Simulation summary

| Crystal | Space group | Case | experimental value | Method | Remark | Calculated band-gap energy [eV] |
|---|---|---|---|---|---|---|
| ZrPd2Cu | - | (100) surface slab, thickness ≈ 8 Å, indexed as {110} in the underlying tetragonal cell, Au substituted for the outermost Cu | - | PBEsol | - | 0.00 |
| TaMoS4 | Cm, #8 | - | - | HSE06 | - | 0.61 |
| Zr5Ni4Al | P4/m | - | - | r2SCAN | - | 0.00 |
| LaPtIrP2 | I-4m2 | - | - | WC | - | 0.00 |
| Si2Bi2Se | P2/m, #10 | - | - | r²SCAN+rVV10 | - | 0.00 |
| CaMgYZn | - | (110) film, about 10 Å thick, with Sc for the outermost Ca | - | vdW-DF3-opt1 | - | 0.00 |
| In2AlAs3 | I4/mmm | - | - | HISS+SOC | - | 0.00 |
| Be6TiGe2O12 | P-1 | - | - | HSE06 | - | 5.93 |
| CsKGeSeS2 | C2/m, #12 | - | - | HSE06 | - | 2.94 |
| Rb3K2PuO6 | C2/m, #12 | - | - | r2SCAN | - | 2.36 |
| Ba2GaNbO6 | R-3m, #166 | - | - | r2SCAN | - | 3.58 |
| Pb2Sn2SeTe3 | R3m, #160 | - | - | HLE16 | - | 1.07 |
| Cs2TmTe3O12 | R-3m | - | - | HSE06 | 4f levels left out | 0.00 |
| Co2Fe | C2/c | -1.2% uniaxial strain along [010] | - | r2SCAN | - | 0.00 |
| Y3IrZn2 | P4/mmm, #123 | - | - | PBEsol | - | 0.00 |
| In | Fm-3m, #225 | - | In (I4/mmm): band gap 0 eV (a metal, no gap) | r2SCAN | - | 0.00 |